Calculated properties

[r2SCAN meta-GGA] Na2BaCuV2O8 (C2/c): shear modulus = 33.8 GPa, modulus of elasticity in tension = 87.8 GPa, Poisson's ratio ν = 0.30, density = 4.24 g/cc, inverse volume compressibility = 72.0 GPa, universal anisotropy = 0.40
[r2SCAN meta-GGA] KTl(HF2)2 (I422): ⟨V_Bader⟩(K) = 19.6 Å3, ⟨V_Bader⟩(Tl) = 27.7 Å3, ⟨V_Bader⟩(H) = 0.9 Å3, ⟨V_Bader⟩(F) = 16.6 Å3
[r2SCAN+rVV10] Cs2PbBr3Cl (Immm): b-axis hole effective mass = 0.19 m0, hole effective mass along the a axis = 0.28 m0
[r2SCAN+rVV10] YCuO2(11-20)/AlInN2(010) [wurtzite (10-10)] stack: interfacial work of separation = 1.59 J/m2, closest atomic contact across the interface = 2.22 Å, interface dipole Δ = -0.962 eV